First-principles data

cubic Pb₇Se₈Sn (space group Fm-3m, no. 225) by rSCAN → cell volume 1855 Å³, number of atoms in the cell 64
Ti2Pd3NiGe3 (space group Amm2) by r2SCAN meta-GGA → unit cell volume 272.5 Å³, number of atoms in the cell 18, volume per atom 15.14 Å³
cubic CaGdHg₂ (space group Fm-3m, no. 225) by r²SCAN+rVV10 → unit cell volume 409.0 Å³, number of atoms in the cell 16
monoclinic N₆Ti₂Y₃Zr (space group C2/m, no. 12) by DFT (PBEsol) → conventional cell volume (24 atoms) 287.0 Å³
rhombohedral scandium(III) oxide (space group R-3c, no. 167) by MACE-MPA-0+D3(BJ) (machine-learned potential) → unit cell volume (hexagonal axes) 351.2 Å³, number of formula units Z 6, volume per atom 11.71 Å³
triclinic Zn(IO₃)₂·2H₂O (space group P-1, no. 2) by r²SCAN+rVV10 → cell volume V 336.9 Å³, number of atoms in the cell 30
rhombohedral Sc₆Se₁₂Te (space group R-3, no. 148) by SOGGA → volume of the conventional unit cell (hexagonal axes) 1335 Å³, number of atoms in the cell 57, volume per atom 23.43 Å³
tetragonal Cl₄KTl (space group I4₁/a, no. 88) by PET-MAD-S 1.6 (machine-learned potential) → cell volume V (24 atoms) 739.8 Å³
Sc2Au2Sn (space group P4/mbm) by PET-OMat-S (machine-learned potential) → cell volume V 207.3 Å³, number of atoms in the cell 10
orthorhombic AsCr₂MnO₈ (space group Cmmm, no. 65) by r²SCAN+U → volume of the conventional unit cell (24 atoms) 226.1 Å³
orthorhombic AgSe₂Tl (space group Cmcm, no. 63) by r2SCAN meta-GGA → cell volume 441.0 Å³, number of atoms in the cell 16
TeO2Cl2 (space group Fdd2) by SevenNet-l3i5+D3(BJ) (machine-learned potential) → unit cell volume 956.5 Å³, number of formula units Z 8, volume per atom 23.91 Å³
hexagonal niobium(IV) telluride (space group P-6m2, no. 187) by r²SCAN+D3(BJ) → cell volume (Z = 4) 319.5 Å³
CsCl-type nickel monoaluminide by LAK → unit cell volume 24.07 Å³, number of formula units Z 1
tetragonal bismuth orthotantalate (space group P-4m2, no. 115) by MACE-MPA-0 (machine-learned potential) → cell volume V (6 atoms) 75.18 Å³
hexagonal hafnium(III) chloride (space group P-62m, no. 189) by r²SCAN+rVV10 → volume of the unit cell (8 atoms) 206.1 Å³, volume per atom 25.76 Å³
double perovskite caesium silver indium bromide (space group Fm-3m, no. 225) by PET-OMat-S (machine-learned potential) → cell volume 1410 Å³, number of formula units Z 4, volume per atom 35.24 Å³
monoclinic Al₄MnNiO₉ (space group Cc, no. 9) by r²SCAN+U → unit cell volume (60 atoms) 529.2 Å³
tetragonal BaGe₃Rh (space group I4mm, no. 107) by r2SCAN meta-GGA → cell volume V 212.3 Å³, number of atoms in the cell 10
C2S7Cl6 (space group P-1) by r²SCAN+D4 → cell volume (Z = 2) 760.5 Å³, volume per atom 25.35 Å³
trigonal Ga₂PdPt₂Y (space group P-3m1, no. 164) by r2SCAN meta-GGA → volume of the unit cell 104.5 Å³, number of atoms in the cell 6
monoclinic PSi₂Te₃Y₆ (space group C2/m, no. 12) by DFT (PBEsol) → unit cell volume 619.9 Å³, number of formula units Z 2
orthorhombic Al₃GaSb₄ (space group Amm2, no. 38) by DFT (PBEsol) → volume of the conventional unit cell (16 atoms) 466.6 Å³, volume per atom 29.16 Å³
TaVW2 (space group P2/m) by r2SCAN meta-GGA → cell volume (4 atoms) 62.88 Å³